DFT results

ScAlTeO6 (P-31c, trigonal) by DFT-r2SCAN -> G-modulus 103 GPa, Young's modulus 261 GPa
C3H10BF4N (P21/m) by r2SCAN+rVV10 -> G-modulus 8.5 GPa, Young's modulus 21.7 GPa, Poisson ratio (ν) 0.28, volumetric mass density 1.56 g/cc, inverse volume compressibility 16.4 GPa, universal anisotropy 0.51
Sc3NiZn2 (Cmmm, orthorhombic) by DFT-r2SCAN -> G-modulus 45.8 GPa, Young's modulus 118 GPa, Poisson ratio (ν) 0.29, volumetric mass density 5.14 g/cc, inverse volume compressibility 91.4 GPa, universal anisotropy 0.87
YHf3N4 (P6_3/mmc, hexagonal) by DFT-r2SCAN -> G-modulus 163 GPa, Young's modulus 400 GPa
RbNa2Ag3Sb2 (R-3m) by r2SCAN+rVV10 -> G-modulus 17.3 GPa, Young's modulus 43.1 GPa, Poisson ratio (ν) 0.24, volumetric mass density 5.32 g/cc, inverse volume compressibility 27.5 GPa, universal anisotropy 0.62
AgAlSnTe4 (I-4) by r2SCAN+rVV10 -> G-modulus 15.2 GPa, Young's modulus 39.0 GPa, Poisson ratio (ν) 0.29, volumetric mass density 5.50 g/cc, inverse volume compressibility 30.1 GPa, universal anisotropy 1.1
Pd21Ge8 (I4_1/a, tetragonal) by DFT-r2SCAN -> G-modulus 33.4 GPa, Young's modulus 93.9 GPa, Poisson ratio (ν) 0.41, volumetric mass density 10.8 g/cc, inverse volume compressibility 168 GPa, universal anisotropy 1.6 [expt.: density = 10.92 g/cm³ (Pt8Al21 type)]
NaMgTiTaO6 (P2_1, monoclinic) by DFT-PBEsol -> G-modulus 93 GPa, Young's modulus 235 GPa
LaAgAl3 (I-4m2, tetragonal) by DFT-r2SCAN -> G-modulus 47.8 GPa, Young's modulus 119 GPa, Poisson ratio (ν) 0.25, volumetric mass density 5.15 g/cc, inverse volume compressibility 78.5 GPa, universal anisotropy 0.20
Y2FeC4 (Ibam, orthorhombic) by DFT-r2SCAN -> G-modulus 69 GPa, Young's modulus 179 GPa
rhenium(III) chloride (R-3m, rhombohedral) by r2SCAN+rVV10 -> G-modulus 8.5 GPa, Young's modulus 21.6 GPa, Poisson ratio (ν) 0.27, volumetric mass density 4.77 g/cc, inverse volume compressibility 12.2 GPa, universal anisotropy 2.6 [expt.: density = 4.81 g/cm³ (hexagonal)]
CaAg6Ga2 (P4/mmm, tetragonal) by DFT-r2SCAN -> G-modulus 25.4 GPa, Young's modulus 69.1 GPa, Poisson ratio (ν) 0.36, volumetric mass density 8.05 g/cc, inverse volume compressibility 80.0 GPa, universal anisotropy 1.5
MoNi2 (Cmcm, orthorhombic) by DFT-r2SCAN -> G-modulus 90.6 GPa, Young's modulus 243 GPa, Poisson ratio (ν) 0.34, volumetric mass density 9.83 g/cc, inverse volume compressibility 258 GPa, universal anisotropy 0.78
Ni2HfSb (P6_3/mmc, hexagonal) by DFT-PBEsol -> G-modulus 69 GPa, Young's modulus 182 GPa
FeCo2Sn3 (Cmmm) by DFT-r2SCAN -> G-modulus 58 GPa, Young's modulus 149 GPa
Au6AlSe2 (C2, monoclinic) by DFT-r2SCAN -> G-modulus 24 GPa, Young's modulus 65 GPa